Computed values

rhombohedral Na3In3RuO8 [R-3m, no. 166] | DFT (r2SCAN) | 5s-projected electron count per In site in the occupied bands: 0.6 | In 5s-band center vs. VBM (occupied states): -6.20 eV | 5p-projected electron count per In site in the occupied bands: 0.7 | In 5p-band center vs. VBM (occupied states): -4.73 eV | 4d-projected electron count per Ru site in the occupied bands: 5.9 | Ru 4d-band center vs. VBM (occupied states): -3.66 eV
monoclinic CoAuSb6 [C2/m, no. 12] | r2SCAN+rVV10 | 5p-projected electron count per Sb site in the occupied bands: 3.3 | occupied Sb 5p band center relative to the Fermi level: -3.63 eV
tetragonal YAcO2S [P4mm, no. 99] | DFT (r2SCAN) | 4d-projected electron count per Y site in the occupied bands: 1.3 | Y 4d-band center vs. VBM (occupied states): -2.33 eV | 6d-projected electron count per Ac site in the occupied bands: 1.3 | Ac 6d-band center vs. VBM (occupied states): -2.29 eV | 5f-projected electron count per Ac site in the occupied bands: 0.4 | Ac 5f-band center vs. VBM (occupied states): -1.75 eV
monoclinic Na3Np2VSe6 [C2/m, no. 12] | DFT (r2SCAN) | 6d-projected electron count per Np site in the occupied bands: 2.1 | 5f-projected electron count per Np site in the occupied bands: 4.1 | occupied Np 5f band center relative to the Fermi level: -0.96 eV | 3d-projected electron count per V site in the occupied bands: 3.7 | occupied V 3d band center relative to the Fermi level: -1.23 eV | 4p-projected electron count per Se site in the occupied bands: 4.8
orthorhombic LaYbO3 [Pnma, no. 62] | DFT (r2SCAN) | 4f-projected electron count per Yb site in the occupied bands: 13 | Yb 4f-band center vs. VBM (occupied states): -1.49 eV | 2p-projected electron count per O site in the occupied bands: 4.8 | O 2p-band center vs. VBM (occupied states): -2.47 eV
triclinic CoSb2S2O4F12 [P-1, no. 2] | r2SCAN+U+rVV10 | 3p-projected electron count per S site in the occupied bands: 2.2 | S 3p-band center vs. VBM (occupied states): -4.75 eV | 2p-projected electron count per O site in the occupied bands: 4.7 | O 2p-band center vs. VBM (occupied states): -3.20 eV | 2p-projected electron count per F site in the occupied bands: 5.6 | F 2p-band center vs. VBM (occupied states): -3.21 eV
monoclinic MoO(PO4) [Cc, no. 9] | r2SCAN+U | 4d-projected electron count per Mo site in the occupied bands: 3.5 | Mo 4d-band center vs. VBM (occupied states): -4.86 eV | 3p-projected electron count per P site in the occupied bands: 1.0 | P 3p-band center vs. VBM (occupied states): -6.31 eV | 2p-projected electron count per O site in the occupied bands: 4.9 | O 2p-band center vs. VBM (occupied states): -4.08 eV
cubic CdO2 [Pa-3, no. 205] | DFT (r2SCAN) | 4d-projected electron count per Cd site in the occupied bands: 10 | Cd 4d-band center vs. VBM (occupied states): -7.47 eV | 2p-projected electron count per O site in the occupied bands: 4.6 | O 2p-band center vs. VBM (occupied states): -4.03 eV
Mg2Zn15Al2 [R-3m] | DFT (r2SCAN) | 3d-projected electron count per Zn site in the occupied bands: 10 | occupied Zn 3d band center relative to the Fermi level: -8.02 eV | 3p-projected electron count per Al site in the occupied bands: 3.3 | occupied Al 3p band center relative to the Fermi level: -3.92 eV
Rb2MnSc2S6 [C2/m] | DFT (r2SCAN) | 4p-projected electron count per Rb site in the occupied bands: 6.0 | Rb 4p-band center vs. VBM (occupied states): -10.94 eV | 3d-projected electron count per Mn site in the occupied bands: 5.3 | Mn 3d-band center vs. VBM (occupied states): -3.36 eV | 3d-projected electron count per Sc site in the occupied bands: 1.6 | 3p-projected electron count per S site in the occupied bands: 4.9
orthorhombic Ba4Pd3Pt [Pmm2, no. 25] | DFT (r2SCAN) | 5p-projected electron count per Ba site in the occupied bands: 6.0 | occupied Ba 5p band center relative to the Fermi level: -13.62 eV | 4d-projected electron count per Pd site in the occupied bands: 9.7 | occupied Pd 4d band center relative to the Fermi level: -2.31 eV | 5d-projected electron count per Pt site in the occupied bands: 9.5 | occupied Pt 5d band center relative to the Fermi level: -2.33 eV
NiIr2InB [P4/mmm] | DFT (r2SCAN) | 5p-projected electron count per In site in the occupied bands: 2.1 | occupied In 5p band center relative to the Fermi level: -4.32 eV | 2p-projected electron count per B site in the occupied bands: 2.6 | occupied B 2p band center relative to the Fermi level: -5.49 eV
tetragonal Ti2Ir5GaB2 [P4/mbm, no. 127] | DFT (r2SCAN) | 4p-projected electron count per Ga site in the occupied bands: 2.4 | occupied Ga 4p band center relative to the Fermi level: -5.05 eV | 2p-projected electron count per B site in the occupied bands: 2.6 | occupied B 2p band center relative to the Fermi level: -5.98 eV
orthorhombic NbPtZn [Immm, no. 71] | DFT (r2SCAN) | 4d-projected electron count per Nb site in the occupied bands: 4.5 | occupied Nb 4d band center relative to the Fermi level: -2.72 eV | 5d-projected electron count per Pt site in the occupied bands: 9.0 | occupied Pt 5d band center relative to the Fermi level: -4.07 eV | 3d-projected electron count per Zn site in the occupied bands: 9.9 | occupied Zn 3d band center relative to the Fermi level: -7.78 eV
orthorhombic TlCuPaSe3 [Cmcm, no. 63] | r2SCAN+rVV10 | 6s-projected electron count per Tl site in the occupied bands: 1.9 | Tl 6s-band center vs. VBM (occupied states): -5.48 eV | 6p-projected electron count per Tl site in the occupied bands: 0.9 | 3d-projected electron count per Cu site in the occupied bands: 9.7 | Cu 3d-band center vs. VBM (occupied states): -2.84 eV | 6d-projected electron count per Pa site in the occupied bands: 2.5
C10H10Na2O8S2 [P21/c] | r2SCAN+rVV10 | 1s-projected electron count per H site in the occupied bands: 0.6 | H 1s-band center vs. VBM (occupied states): -6.06 eV | 2p-projected electron count per C site in the occupied bands: 2.9 | C 2p-band center vs. VBM (occupied states): -4.62 eV | 2p-projected electron count per O site in the occupied bands: 4.9 | O 2p-band center vs. VBM (occupied states): -3.49 eV
hexagonal Cs2W3O9(TeO3) [P6_3, no. 173] | DFT (r2SCAN) | 5p-projected electron count per Te site in the occupied bands: 1.9 | Te 5p-band center vs. VBM (occupied states): -3.56 eV | 2p-projected electron count per O site in the occupied bands: 4.9 | O 2p-band center vs. VBM (occupied states): -2.41 eV
Y2GeO5 [P21/c] | DFT (r2SCAN) | 2p-projected electron count per O site in the occupied bands: 5.0 | O 2p-band center vs. VBM (occupied states): -1.83 eV
Sr3TaN3 [P63/m] | DFT (r2SCAN) | 5d-projected electron count per Ta site in the occupied bands: 3.3 | Ta 5d-band center vs. VBM (occupied states): -2.18 eV | 2p-projected electron count per N site in the occupied bands: 4.5 | N 2p-band center vs. VBM (occupied states): -2.23 eV
tetragonal Tl5Po2Cl [I4/mcm, no. 140] | r2SCAN+rVV10 | 6s-projected electron count per Tl site in the occupied bands: 1.8 | Tl 6s-band center vs. VBM (occupied states): -5.48 eV | 6p-projected electron count per Tl site in the occupied bands: 1.1 | 6p-projected electron count per Po site in the occupied bands: 4.2 | Po 6p-band center vs. VBM (occupied states): -2.14 eV | 3p-projected electron count per Cl site in the occupied bands: 5.5
rhombohedral YAmN2 [R-3m, no. 166] | DFT (r2SCAN) | 2p-projected electron count per N site in the occupied bands: 4.0 | occupied N 2p band center relative to the Fermi level: -2.78 eV
triclinic Mg3V4(PO4)6 [P-1, no. 2] | r2SCAN+U | 3d-projected electron count per V site in the occupied bands: 3.1 | V 3d-band center vs. VBM (occupied states): -2.15 eV | 3p-projected electron count per P site in the occupied bands: 1.0 | P 3p-band center vs. VBM (occupied states): -6.63 eV | 2p-projected electron count per O site in the occupied bands: 5.1 | O 2p-band center vs. VBM (occupied states): -4.37 eV
Na2FeGeF6 [P1] | r2SCAN+U | 2p-projected electron count per F site in the occupied bands: 5.7 | F 2p-band center vs. VBM (occupied states): -4.94 eV
Na2NbI6 [R-3] | r2SCAN+rVV10 | 4d-projected electron count per Nb site in the occupied bands: 3.8 | Nb 4d-band center vs. VBM (occupied states): -2.97 eV | 5p-projected electron count per I site in the occupied bands: 5.3 | I 5p-band center vs. VBM (occupied states): -2.44 eV
monoclinic RbCa2NpBr8 [P2/m, no. 10] | r2SCAN+U | 4p-projected electron count per Rb site in the occupied bands: 6.0 | Rb 4p-band center vs. VBM (occupied states): -9.72 eV | 6d-projected electron count per Np site in the occupied bands: 1.7 | 5f-projected electron count per Np site in the occupied bands: 4.2 | Np 5f-band center vs. VBM (occupied states): -0.35 eV | 4p-projected electron count per Br site in the occupied bands: 5.6
NbNi9Sn2 [P4/mmm] | DFT (r2SCAN) | 5p-projected electron count per Sn site in the occupied bands: 3.0 | occupied Sn 5p band center relative to the Fermi level: -4.79 eV
orthorhombic ZrTiBi [Cmcm, no. 63] | DFT (r2SCAN) | 4d-projected electron count per Zr site in the occupied bands: 3.3 | occupied Zr 4d band center relative to the Fermi level: -1.82 eV | 3d-projected electron count per Ti site in the occupied bands: 2.9 | occupied Ti 3d band center relative to the Fermi level: -1.27 eV | 6s-projected electron count per Bi site in the occupied bands: 1.6 | occupied Bi 6s band center relative to the Fermi level: -11.85 eV
monoclinic C13H11N3O2 [Cc, no. 9] | r2SCAN+rVV10 | 2p-projected electron count per C site in the occupied bands: 2.8 | C 2p-band center vs. VBM (occupied states): -5.23 eV | 1s-projected electron count per H site in the occupied bands: 0.7 | H 1s-band center vs. VBM (occupied states): -6.41 eV | 2p-projected electron count per O site in the occupied bands: 4.4 | O 2p-band center vs. VBM (occupied states): -4.15 eV
rhombohedral Zr2AlC [R-3m, no. 166] | DFT (r2SCAN) | 4d-projected electron count per Zr site in the occupied bands: 2.9 | occupied Zr 4d band center relative to the Fermi level: -2.46 eV | 3p-projected electron count per Al site in the occupied bands: 2.3 | occupied Al 3p band center relative to the Fermi level: -2.10 eV | 2p-projected electron count per C site in the occupied bands: 3.2 | occupied C 2p band center relative to the Fermi level: -3.18 eV
Rb3CmV2O8 [P-3m1] | DFT (r2SCAN) | 3d-projected electron count per V site in the occupied bands: 3.0 | V 3d-band center vs. VBM (occupied states): -3.49 eV | 2p-projected electron count per O site in the occupied bands: 4.9 | O 2p-band center vs. VBM (occupied states): -2.44 eV
orthorhombic Ti2Ta2NbB6 [Cmmm, no. 65] | DFT (r2SCAN) | 2p-projected electron count per B site in the occupied bands: 2.5 | occupied B 2p band center relative to the Fermi level: -4.57 eV
orthorhombic Y3Rh2Al9 [Immm, no. 71] | DFT (r2SCAN) | 4d-projected electron count per Y site in the occupied bands: 2.2 | occupied Y 4d band center relative to the Fermi level: -2.28 eV | 4d-projected electron count per Rh site in the occupied bands: 8.4 | occupied Rh 4d band center relative to the Fermi level: -2.83 eV | 3p-projected electron count per Al site in the occupied bands: 2.2 | occupied Al 3p band center relative to the Fermi level: -3.15 eV